DFT-r2SCAN gives YB in R-3m, #166 a 300 K resistivity of 8-nm-wide square nanowires from r2SCAN, corrected for spin-orbit interaction where applicable of 47.0 μΩ-cm, a r2SCAN Drude scattering time τ of electrons at 300 K, including any SOC correction of 6.6 fs, a phonon-limited resistivity at 77 K from the Ziman formula (r2SCAN, including any spin-orbit correction) of 5.55 μΩ-cm, a r2SCAN plasma energy including any spin-orbit correction of 4.16 eV, a temperature coefficient of the phonon-limited resistivity at 300 K (r2SCAN, with any spin-orbit correction) of 0.399 % per K and a ratio of the largest to the smallest principal resistivity of 1.53.
DFT-r2SCAN gives Zr5Ge3 in P63/mcm a 300 K resistivity of 8-nm-wide square nanowires from r2SCAN, corrected for spin-orbit interaction where applicable of 34.7 μΩ-cm, an electron momentum relaxation time at 300 K (Drude model) of 14.9 fs, a phonon-limited resistivity at 77 K from the Ziman formula (r2SCAN, including any spin-orbit correction) of 6.24 μΩ-cm, an unscreened plasma frequency ωp from the r²SCAN functional of 2.79 eV, a temperature coefficient of the phonon-limited resistivity at 300 K (r2SCAN, with any spin-orbit correction) of 0.365 % per K and a r2SCAN electrical resistivity anisotropy ratio (max/min, including any SOC correction) of 2.28.
DFT-r2SCAN gives Nb3Se4 in P63/m a 300 K resistivity of 8-nm-wide square nanowires from r2SCAN, corrected for spin-orbit interaction where applicable of 153.2 μΩ-cm, a r2SCAN Drude scattering time τ of electrons at 300 K, including any SOC correction of 4.2 fs, a phonon-limited resistivity at 77 K from the Ziman formula (r2SCAN, including any spin-orbit correction) of 65.35 μΩ-cm, a r2SCAN plasma energy including any spin-orbit correction of 1.71 eV, a temperature coefficient of the phonon-limited resistivity at 300 K (r2SCAN, with any spin-orbit correction) of 0.360 % per K and a ratio of the largest to the smallest principal resistivity of 17.27.
DFT-r2SCAN predicts that L12 trinickel silicide has a 300 K resistivity of 8-nm-wide square nanowires from r2SCAN, corrected for spin-orbit interaction where applicable of 61.6 μΩ-cm, an electron momentum relaxation time at 300 K (Drude model) of 34.7 fs, a phonon-limited resistivity at 77 K from the Ziman formula (r2SCAN, including any spin-orbit correction) of 5.07 μΩ-cm, an unscreened plasma frequency ωp from the r²SCAN functional of 1.97 eV, a temperature coefficient of the phonon-limited resistivity at 300 K (r2SCAN, with any spin-orbit correction) of 0.375 % per K and a r2SCAN electrical resistivity anisotropy ratio (max/min, including any SOC correction) of 1.00.